Simulation summary

| Crystal | Symmetry | Theory | Result |
|---|---|---|---|
| UIn₃Sc₃Te₈ | #166 | r2SCAN+rVV10 | U spin moment magnitude (with SOC) 2.18 Bohr magnetons; net μ_spin (SOC) 2.24 μB per formula unit |
| Mn₅PbBr₁₂ | #12 | r2SCAN+U+rVV10 | Mn spin moment magnitude (with SOC) 4.57 Bohr magnetons; net μ_spin (SOC) 5.00 μB per formula unit |
| Ti₄PuCa₃O₁₂ | #6 | r2SCAN+U | Pu spin moment magnitude (with SOC) 4.21 Bohr magnetons; Ti spin moment magnitude (with SOC) 0.21 Bohr magnetons; net μ_spin (SOC) 5.84 μB per formula unit |
| CoMg₂Tl₃F₉ | #164 | r2SCAN+U | Co spin moment magnitude (with SOC) 2.67 Bohr magnetons |
| MgCa₂SbO₆ | #14 | r²SCAN | O spin moment magnitude (with SOC) 0.16 Bohr magnetons; net μ_spin (SOC) 1.00 μB per formula unit |
| Eu₂BN₂I | #166 | r²SCAN | Eu spin moment magnitude (with SOC) 6.67 Bohr magnetons; net μ_spin (SOC) 13.96 μB per formula unit |
| Zr₂PaNa₃Se₆ | #2 | r²SCAN | Pa spin moment magnitude (with SOC) 0.86 Bohr magnetons; Zr spin moment magnitude (with SOC) 0.54 Bohr magnetons |
| W₂TaSe₄S₂ | #160 | r2SCAN+rVV10 | Ta spin moment magnitude (with SOC) 0.24 Bohr magnetons; net μ_spin (SOC) 0.56 μB per formula unit |
| ZrPa₂Li₃Se₆ | #12 | r²SCAN | Pa spin moment magnitude (with SOC) 1.23 Bohr magnetons; Zr spin moment magnitude (with SOC) 0.53 Bohr magnetons |
| NaUO2Br2 | Amm2 | r2SCAN+U | U spin moment magnitude (with SOC) 0.84 Bohr magnetons |
| SnNa₃Cl₆ | #146 | r2SCAN+rVV10 | Sn spin moment magnitude (with SOC) 0.26 Bohr magnetons |
| Am₂FeCoO₆ | #14 | r2SCAN+U | Fe spin moment magnitude (with SOC) 3.87 Bohr magnetons; Am spin moment magnitude (with SOC) 5.22 Bohr magnetons; net μ_spin (SOC) 6.69 μB per formula unit |
| MnTaTe4 | P-3m1 | r2SCAN+rVV10 | Mn spin moment magnitude (with SOC) 3.58 Bohr magnetons; net μ_spin (SOC) 3.27 μB per formula unit |
| NpYBa₂S₆ | #14 | r2SCAN+rVV10 | Np spin moment magnitude (with SOC) 2.12 Bohr magnetons |
| Ir₇CoFe₄ | #164 | r²SCAN | Fe spin moment magnitude (with SOC) 3.06 Bohr magnetons; Co spin moment magnitude (with SOC) 2.00 Bohr magnetons |
| PuCdBa₂S₅ | #36 | r2SCAN+rVV10 | Pu spin moment magnitude (with SOC) 3.81 Bohr magnetons; net μ_spin (SOC) 3.86 μB per formula unit |